Simulation summary

We ran r2SCAN on Al4AuIrSr2 (Amm2) and found that its energy above hull is 32 meV/atom, its cohesive energy is 4.22 eV/atom, its states at Fermi level is 0.44 per eV per atom, its unenhanced Sommerfeld coefficient is 8.32 mJ/(mol K²), its density is 6.16 g/cm³ and its formation energy with spin-orbit coupling is -0.671 eV/atom.
When Ag4GaSn3Sr2 (P-4m2) is calculated with r2SCAN, the energy above hull is 40 meV/atom, the cohesive energy is 3.11 eV/atom, the states at Fermi level is 0.43 per eV per atom, the unenhanced Sommerfeld coefficient is 10.0 mJ/(mol K²), the density is 6.98 g/cm³ and the formation energy with spin-orbit coupling is -0.346 eV/atom.
We ran r2SCAN on Hf2NbRu3 (P4/mmm) and found that its energy above hull is 34 meV/atom, its cohesive energy is 6.99 eV/atom, its states at Fermi level is 0.57 per eV per atom, its unenhanced Sommerfeld coefficient is 7.98 mJ/(mol K²), its density is 12.67 g/cm³ and its formation energy with spin-orbit coupling is -0.652 eV/atom.
When Au9Ge2Sr3 (Pnnm) is calculated with r2SCAN, the energy above hull is 5 meV/atom, the cohesive energy is 3.71 eV/atom, the states at Fermi level is 0.38 per eV per atom, the unenhanced Sommerfeld coefficient is 12.3 mJ/(mol K²), the density is 11.95 g/cm³ and the formation energy with spin-orbit coupling is -0.574 eV/atom.
We ran r2SCAN on Ru5Pt (Amm2) and found that its energy above hull is 20 meV/atom, its cohesive energy is 6.19 eV/atom, its states at Fermi level is 0.73 per eV per atom, its unenhanced Sommerfeld coefficient is 10.38 mJ/(mol K²), its density is 14.07 g/cm³ and its formation energy with spin-orbit coupling is 0.006 eV/atom.
When B4FeSm (Pbam) is calculated with r2SCAN, the energy above hull is 34 meV/atom, the states at Fermi level is 0.21 per eV per atom, the unenhanced Sommerfeld coefficient is 3.00 mJ/(mol K²), the density is 6.90 g/cm³ and the net moment without 4f moments is 1.56 μB per formula unit.
When PTa (P-6m2) is calculated with r2SCAN, the energy above hull is 5 meV/atom, the cohesive energy is 6.69 eV/atom, the states at Fermi level is 0.14 per eV per atom, the unenhanced Sommerfeld coefficient is 0.68 mJ/(mol K²), the density is 11.15 g/cm³ and the formation energy with spin-orbit coupling is -1.022 eV/atom. In the lab, PTa (NbAs type, I41md) shows a density of 10.9 g/cm³.
When FeNi2Au (I4/mmm) is calculated with r2SCAN, the energy above hull is 94 meV/atom, the cohesive energy is 4.35 eV/atom, the states at Fermi level is 0.51 per eV per atom, the unenhanced Sommerfeld coefficient is 4.76 mJ/(mol K²), the density is 12.15 g/cm³ and the formation energy with spin-orbit coupling is -0.016 eV/atom.
When NiPt2Sn4 (C2/m) is calculated with r2SCAN, the energy above hull is 56 meV/atom, the cohesive energy is 4.53 eV/atom, the states at Fermi level is 0.44 per eV per atom, the unenhanced Sommerfeld coefficient is 7.21 mJ/(mol K²), the density is 10.65 g/cm³ and the formation energy with spin-orbit coupling is -0.356 eV/atom.
We ran r2SCAN on Ca3InO (Pm-3m) and found that its energy above hull is 0.0 meV/atom, its cohesive energy is 3.87 eV/atom, its states at Fermi level is 0.62 per eV per atom, its unenhanced Sommerfeld coefficient is 7.30 mJ/(mol K²) and its density is 3.63 g/cm³.
When Mn2Pt3Zn (P4/mmm) is calculated with r2SCAN, the energy above hull is 0.0 meV/atom, the cohesive energy is 4.88 eV/atom, the states at Fermi level is 0.20 per eV per atom, the unenhanced Sommerfeld coefficient is 2.76 mJ/(mol K²), the density is 14.51 g/cm³ and the formation energy with spin-orbit coupling is -0.694 eV/atom.
We ran r2SCAN on Au2Nb (I4/mmm) and found that its energy above hull is 22 meV/atom, its cohesive energy is 4.57 eV/atom, its states at Fermi level is 0.61 per eV per atom, its unenhanced Sommerfeld coefficient is 4.32 mJ/(mol K²), its density is 15.43 g/cm³ and its formation energy with spin-orbit coupling is -0.173 eV/atom.
We ran r2SCAN+rVV10 on CCe2I2 (R-3m) and found that its energy above hull is 114 meV/atom, its cohesive energy is 4.92 eV/atom, its states at Fermi level is 0.72 per eV per atom, its unenhanced Sommerfeld coefficient is 8.45 mJ/(mol K²), its density is 6.16 g/cm³ and its formation energy with spin-orbit coupling is -0.994 eV/atom.
We ran r2SCAN on Mg2Pt3Zn (P-3m1) and found that its energy above hull is 46 meV/atom, its cohesive energy is 4.43 eV/atom, its states at Fermi level is 0.50 per eV per atom, its unenhanced Sommerfeld coefficient is 7.02 mJ/(mol K²), its density is 12.97 g/cm³ and its formation energy with spin-orbit coupling is -0.740 eV/atom.
We ran r2SCAN on TiIrAl5 (P4/mmm) and found that its energy above hull is 35 meV/atom, its cohesive energy is 4.86 eV/atom, its states at Fermi level is 0.40 per eV per atom, its unenhanced Sommerfeld coefficient is 6.58 mJ/(mol K²), its density is 5.51 g/cm³ and its formation energy with spin-orbit coupling is -0.598 eV/atom.
We ran r2SCAN on Ti2Zn3Zr3 (Immm) and found that its energy above hull is 34 meV/atom, its cohesive energy is 4.06 eV/atom, its states at Fermi level is 0.57 per eV per atom, its unenhanced Sommerfeld coefficient is 10.80 mJ/(mol K²) and its density is 6.43 g/cm³.
When CuSi3Y (P2/m) is calculated with r2SCAN, the energy above hull is 79 meV/atom, the cohesive energy is 4.86 eV/atom, the states at Fermi level is 0.16 per eV per atom, the unenhanced Sommerfeld coefficient is 1.90 mJ/(mol K²) and the density is 4.63 g/cm³.
When Br9Cr2Cs3Tl (P-3m1) is calculated with r2SCAN+U+rVV10, the energy above hull is 45 meV/atom, the states at Fermi level is 0.07 per eV per atom, the unenhanced Sommerfeld coefficient is 2.6 mJ/(mol K²), the density is 4.78 g/cm³ and the formation energy with spin-orbit coupling is -1.401 eV/atom.
We ran r2SCAN on Ta14NbV (Cmmm) and found that its energy above hull is 29 meV/atom, its cohesive energy is 7.65 eV/atom, its states at Fermi level is 1.16 per eV per atom, its unenhanced Sommerfeld coefficient is 43.8 mJ/(mol K²), its density is 15.59 g/cm³ and its formation energy with spin-orbit coupling is 0.006 eV/atom.
We ran r2SCAN on Ga6V6Zr (Immm) and found that its energy above hull is 96 meV/atom, its cohesive energy is 4.21 eV/atom, its states at Fermi level is 0.55 per eV per atom, its unenhanced Sommerfeld coefficient is 16.8 mJ/(mol K²) and its density is 6.68 g/cm³.
When Ge8Ni13Zn (P3_121) is calculated with r2SCAN, the energy above hull is 11 meV/atom, the cohesive energy is 4.48 eV/atom, the states at Fermi level is 0.46 per eV per atom, the unenhanced Sommerfeld coefficient is 23.8 mJ/(mol K²) and the density is 8.84 g/cm³.
We ran r2SCAN on Fe4Hf5Ru (P4/mmm) and found that its energy above hull is 52 meV/atom, its cohesive energy is 5.95 eV/atom, its states at Fermi level is 0.26 per eV per atom, its unenhanced Sommerfeld coefficient is 6.2 mJ/(mol K²), its density is 12.84 g/cm³ and its formation energy with spin-orbit coupling is -0.287 eV/atom.
When AlTi2V2 (I4/mmm) is calculated with r2SCAN, the energy above hull is 40 meV/atom, the cohesive energy is 4.65 eV/atom, the states at Fermi level is 0.83 per eV per atom, the unenhanced Sommerfeld coefficient is 9.75 mJ/(mol K²) and the density is 4.84 g/cm³.
When Au2IrSc8 (C2/m) is calculated with r2SCAN, the energy above hull is 10 meV/atom, the cohesive energy is 4.83 eV/atom, the states at Fermi level is 0.36 per eV per atom, the unenhanced Sommerfeld coefficient is 9.2 mJ/(mol K²), the density is 6.75 g/cm³ and the formation energy with spin-orbit coupling is -0.656 eV/atom.